Calculated properties

According to DFT-r2SCAN, MgSi2B12 (Imma) has a magnetic moment of 0.00 μB per formula unit. According to r2SCAN+rVV10, Hf2SnSb3 (P2_1/m) has a magnetic moment of 0.00 μB per formula unit. At the DFT-r2SCAN level, Rb3NaF4 (R-3m) shows a magnetic moment of 0.00 μB per formula unit. At the vdW-DF3-opt2 level, LaFeO3 perovskite (Pnma) shows a magnetic moment of 2.92 μB per formula unit. At the r2SCAN+rVV10 level, K2MnCl6 (Fm-3m) (remark: other calculations of this phase find no net moment) shows a magnetic moment of 3.00 μB per formula unit. At the DFT-PBE level, RhCo2Ni2C2 (Pbam) shows a magnetic moment of 0.41 μB per formula unit. At the r2SCAN+rVV10 level, LiNO3 (R-3c) shows a magnetic moment of 0.00 μB per formula unit. At the DFT-r2SCAN level, Ca5ScO6 (C2/m) shows a magnetic moment of 0.00 μB per formula unit.